First-principles data

HSE06 predicts that Nd6N3S4Cl (Pnma, orthorhombic) (remark: 4f levels left out) has a calculated VBM–CBM gap of 2.0 eV.
r2SCAN+rVV10 shifted to the HSE06 gap gives Pd2SnO6 (C2/m) a RI at 589 nm (41° from the c axis) of 2.34, a refractive index at 589 nm for light polarized at 44° to a of 2.90 and a nb(589 nm) of 3.00.
HSE06 predicts that Sr3Ta6Si4O26 (P-62m, hexagonal) (temperature: 300) has a largest principal value of the lattice thermal conductivity tensor at 300 K (HSE06, phonon BTE) of 2.07 W/mK, a mean lattice contribution to the thermal conductivity at 300 K with all elements monoisotopic (Boltzmann equation, HSE06) of 1.42 W/mK, a four-phonon scattering fraction for heat-carrying phonons at 300 K (BTE, HSE06) of 17.0 %, a phonon mean-free-path at a normalised accumulated thermal conductivity of 0.5 at 300 K (Peierls–Boltzmann equation, HSE06) of 1.2 nm, an a-axis lattice thermal conductivity at 300 K (BTE, HSE06) of 1.05 W/mK and a b-axis lattice thermal conductivity at 300 K (HSE06, phonon BTE) of 1.05 W/mK.
r²SCAN gives HfIrIn (P-62m) a density of states at the Fermi level of 0.31 per eV per atom.
PBEsol predicts that CaCl4 (P-1) (on the lattice of SrCl4) has a lowest zone-center optical phonon frequency (negative if imaginary) of 35.44 cm-1, an average high-frequency dielectric constant of 3.512 and an isotropically averaged refractive index n(λ → ∞) of 1.874.
r²SCAN gives CuNi2AuN (P4/mmm, tetragonal) a lowest zone-center optical phonon frequency (negative if imaginary) of 125.2 cm-1, a phonon-limited in-plane resistivity ρab at 300 K of 27.77 μΩ cm, a phonon-induced electrical resistivity in the c direction at 300 K of 67.11 μΩ cm, a dimensionless electron–phonon coupling λel-ph of 0.540 and an electron mean free path λ (300 K) of 6.720 nm.
r²SCAN predicts that Zr3NbAl2C2 (P3m1) has a heat of formation of -0.7 eV atom⁻¹.
r²SCAN gives Sr3Mn4Ge4 (I-43m, cubic) a shear modulus of elasticity of 35.0 GPa, an E of 85.8 GPa, a Poisson ratio of 0.23, a density ρ of 5.16 g cm⁻³, a bulk modulus of 52.0 GPa and a universal elastic anisotropy (AU) of 0.36.
r2SCAN+U gives Cs2AgCeI6 (Fm-3m, cubic) a depth of the opposite-spin VBM below the overall VBM of 0.28 eV and an energy of the other spin channel's band edge above the conduction band minimum of 0.90 eV.
r2SCAN+rVV10 gives Na3LaO3 (Pm-3m) a heat of formation of -2.2 eV atom⁻¹.
HSE06 predicts that the (H_i–V_O) defect complex in MgO (Fm-3m, cubic) (remark: the atom fills the vacancy) has a (+3/+1) defect level above the top of the valence band of 0.80 eV and a (+3/+1) defect level below the bottom of the conduction band of 5.74 eV.
r²SCAN predicts that FeIr8 (I4/mmm, tetragonal) has a magnetization M of 0.2 μB/atom.
r²SCAN gives MoN (P63/mmc) a mean Bader charge on molybdenum atoms of 1.43 e and a mean Bader charge on nitrogen atoms of -1.43 e.
r²SCAN gives Ta2ZnAl3 (P63/mmc) a first-neighbor distance r(Al–Al) of 2.48 Å, a distance between the nearest zinc and aluminum atoms of 2.52 Å and a distance between the nearest tantalum and aluminum atoms of 2.92 Å.
r²SCAN gives Zr8C3N4 (C2/m) an optical dielectric constant (real part, 633 nm) of -2.4 and an ε2 at 633 nm of 16.
r²SCAN predicts that Mo5Cr (Cmmm, orthorhombic) has a 4d orbital population per Mo atom (occupied states) of 5.2, an EF-referenced center of mass of the occupied Mo 4d partial DOS of -2.96 eV, a 3d orbital population per Cr atom (occupied states) of 5.0 and an EF-referenced center of mass of the occupied Cr 3d partial DOS of -2.22 eV.